Computed values

compound & symmetry & method & result \\
\hline
Al2Te3 & R3 & PBEsol & unit cell volume (hexagonal axes, Z = 6) 928.6 Å³ \\
CaMg$_2$Co & Cmcm, no. 63 & PBEsol & volume of the conventional unit cell (Z = 4) 334.9 Å³ \\
AsGa$_2$AlN$_4$ & Pm, no. 6 & PET-MAD-S 1.6 (machine-learned potential) & volume of the unit cell 94.56 Å³; number of formula units Z 1; volume per atom 11.82 Å³ \\
LuGeTe4 & Cmcm & r2SCAN+D4 & volume of the unit cell (24 atoms) 754.6 Å³ \\